Computed values

We ran DFT-PBE on B20 CoSi and found that its unit cell volume is 86.97 Å³ and its number of atoms in the cell is 8.

When In3AlN3As in Pmmm is calculated with DFT (LDA), the unit cell volume is 114.3 Å³ and the number of atoms in the cell is 8.

When orthorhombic VBiCa2O6 in Cmc21, #36 is calculated with DFT-r2SCAN, the unit cell volume (Z = 4) is 587.6 Å³.

When Ag2GaBSe4 in I-4 is calculated with DFT-r2SCAN, the unit cell volume is 351.4 Å³ and the number of formula units Z is 2.

We ran r2SCAN+U on monoclinic VMgP2O6N in C2, #5 and found that its unit cell volume is 230.6 Å³ and its number of atoms in the cell is 22.

When orthorhombic ordered Si0.5Ge0.5O2 in C2221, #20 is calculated with DFT-PBEsol, the unit cell volume is 347.2 Å³ and the number of atoms in the cell is 24.

When cubic Al6ZrSc in Fm-3m, #225 is calculated with DFT-r2SCAN, the unit cell volume (32 atoms) is 545.6 Å³.

We ran LAK on L12 Al3Li and found that its unit cell volume (4 atoms) is 63.28 Å³.